Bi₂S₅ (No. 4) / PET-MAD, harmonic, on a structure that the potential relaxed and DFT didn't / frequency of the softest zone-centre optic mode with a machine-learning interatomic potential (negative when imaginary): -29 cm^-1 / ω_max(Γ) (MLIP, no LO-TO splitting): 458 cm^-1 / lowest vibrational wavenumber among modes that double the unit cell (machine-learned force field, negative when imaginary): -29 cm^-1 / frequency of the most unstable phonon mode with a machine-learned interatomic potential (negative, or 0 if all modes are stable): -29 cm^-1 / phonon ω_max (MLIP): 458 cm^-1
NaGdFe₂Ti₄O₁₂ (No. 59) / a learned potential, harmonic, on a structure that the potential relaxed and DFT didn't / frequency of the softest zone-centre optic mode with a machine-learning interatomic potential (negative when imaginary): -151 cm^-1 / ω_max(Γ) (MLIP, no LO-TO splitting): 800 cm^-1 / lowest vibrational wavenumber among modes that double the unit cell (machine-learned force field, negative when imaginary): -140 cm^-1 / frequency of the most unstable phonon mode with a machine-learned interatomic potential (negative, or 0 if all modes are stable): -151 cm^-1 / phonon ω_max (MLIP): 800 cm^-1
SrCa₄Si₂ (No. 139) / PET-OMat, harmonic, on a structure that the potential relaxed and DFT didn't / frequency of the softest zone-centre optic mode with a machine-learning interatomic potential (negative when imaginary): 8 cm^-1 / ω_max(Γ) (MLIP, no LO-TO splitting): 271 cm^-1 / lowest vibrational wavenumber among modes that double the unit cell (machine-learned force field, negative when imaginary): -39 cm^-1 / frequency of the most unstable phonon mode with a machine-learned interatomic potential (negative, or 0 if all modes are stable): -39 cm^-1 / phonon ω_max (MLIP): 271 cm^-1
CoRhZrTe₆ (No. 8) / PET-MAD, harmonic, on a structure that the potential relaxed and DFT didn't / frequency of the softest zone-centre optic mode with a machine-learning interatomic potential (negative when imaginary): 55 cm^-1 / ω_max(Γ) (MLIP, no LO-TO splitting): 229 cm^-1 / lowest vibrational wavenumber among modes that double the unit cell (machine-learned force field, negative when imaginary): 18 cm^-1 / frequency of the most unstable phonon mode with a machine-learned interatomic potential (negative, or 0 if all modes are stable): 0 cm^-1 / phonon ω_max (MLIP): 230 cm^-1 / average vibrational frequency calculated with a machine-learned force field: 130 cm^-1